DFT results

Task: estimate the r2SCAN meta-GGA result for RhAs2O6 in C2/m.
Answer: magnetic moment 0.00 μB/formula unit

Q: What does WC give for Fe6PtPdNi2 in P4mm (remark: another spin order may be lower)?
A: The magnetic moment is 18.48 μB/formula unit.

Q: What does r2SCAN meta-GGA give for TiFeBe4 in F-43m?
A: The magnetic moment is 0.00 μB/formula unit.

Q: What does r2SCAN meta-GGA give for SrMgPF in Cmcm?
A: The magnetic moment is 0.00 μB/formula unit.

Q: What does r2SCAN+SOC give for LaTiAl2O6 in P4/mmm (remark: another spin order may be lower)?
A: The magnetic moment is 1.0 μB/formula unit.

Q: What does rVV10 give for VWSe2Te2 in P3m1 (remark: another spin order may be lower)?
A: The magnetic moment is 0.89 μB/formula unit.

Q: What does DFT (PBE) give for NiFe in Pm-3m?
A: The magnetic moment is 3.59 μB/formula unit.

Task: estimate the r2SCAN meta-GGA result for NiPtBi2O8 in P2/m (remark: other calculations of this phase find no net moment).
Answer: magnetic moment 1.70 μB/formula unit